Al2 B1 Ca1 Ru2 [P4/mmm]; r2SCAN; volume of the conventional unit cell (6 atoms): 96.96 Å³
Ga1 In3 N3 Sb1 [P3m1]; SCAN+rVV10; volume of the conventional unit cell: 147.5 Å³; number of atoms in the cell: 8
La3RuIn [P63/mmc]; r2SCAN+rVV10; volume of the conventional unit cell: 294.8 Å³; number of atoms in the cell: 10
La2 S6 Ti1 W1 [P4/mcc]; r2SCAN+rVV10; volume of the conventional unit cell (20 atoms): 418.4 Å³; volume per atom: 20.92 Å³
calciotantite (CaTa4O11); r2SCAN+rVV10; volume of the conventional unit cell: 409.0 Å³; number of formula units Z: 2
B1 ytterbium monoarsenide; revPBE; volume of the conventional unit cell: 201.5 Å³; number of atoms in the cell: 8
H2 Rb1 Tl1 [P4/mmm]; vdW-DF-C09; volume of the conventional unit cell: 80.33 Å³; number of formula units Z: 1; volume per atom: 20.08 Å³
Ti [Im-3m]; PBE; volume of the conventional unit cell (2 atoms): 34.31 Å³
ordered Cd0.25Hg0.5Zn0.25S [I-42m]; HSE06; volume of the conventional unit cell: 387.0 Å³; number of atoms in the cell: 16
Mn5Ga6 [Immm]; PBEsol; volume of the conventional unit cell (22 atoms): 293.0 Å³
Fe3 Y1 [R-3m]; PBEsol; volume of the conventional unit cell (hexagonal axes): 511.8 Å³; number of formula units Z: 9; volume per atom: 14.22 Å³
SrZnInGa2 [Imm2]; rSCAN; volume of the conventional unit cell: 221.5 Å³; number of formula units Z: 2; volume per atom: 22.15 Å³